Computed values

## Be2P2S6 (space group #2)
r2SCAN+rVV10 results
unit-cell volume (Z = 1): 187.0 Å³

## KSbN2 (space group #166)
r²SCAN results
volume of the conventional unit cell (hexagonal axes, 12 atoms): 173.0 Å³
volume per atom: 14.42 Å³

## Nb5VGa2 (space group #115)
r²SCAN results
unit-cell volume (Z = 1): 134.2 Å³

## ReSi2 (rhenium disilicide) (space group #139)
GGA-PBEsol results
unit cell volume: 78.12 Å³
number of formula units Z: 2

## ScMg9N2 (space group #160)
r²SCAN results
cell volume V (hexagonal axes): 677.2 Å³
number of formula units Z: 3

## GaBr2 (digallium tetrabromide) (space group #12)
r2SCAN+rVV10 results
unit cell volume: 376.3 Å³
number of atoms in the cell: 12
volume per atom: 31.36 Å³

## monoclinic As2Se3 (space group P21/c)
r2SCAN+rVV10 results
volume of the unit cell: 523.2 Å³
number of formula units Z: 4

## Sc5SeS4 (space group #71)
GGA-PBEsol results
unit-cell volume: 351.2 Å³
number of formula units Z: 2
volume per atom: 17.56 Å³

## VNbO4 (space group Cmmm)
MACE-MPA-0 (machine-learned potential) results
unit cell volume (Z = 2): 139.7 Å³

## Ta5Mo3 (space group P4/mmm)
HSE results
unit cell volume (8 atoms): 135.4 Å³

## Fe2Co3Ni2 (space group #160)
r²SCAN results
cell volume (hexagonal axes, 21 atoms): 231.8 Å³

## Cd4HgSe2Te3 (space group R3m)
GGA-PBEsol results
unit cell volume (hexagonal axes, 30 atoms): 953.7 Å³

## Nb5Si3 (pentaniobium trisilicide) (space group #140)
GGA-PBE results
cell volume: 518.7 Å³
number of formula units Z: 4

## Pb4SSeTe2 (space group #2)
r²SCAN results
conventional cell volume (8 atoms): 248.6 Å³
volume per atom: 31.07 Å³

## Ag7In3 (space group #12)
GGA-PBEsol results
cell volume (Z = 2): 360.8 Å³

## Rh5NiAl6 (space group #65)
r2SCAN+rVV10 results
unit cell volume (24 atoms): 310.3 Å³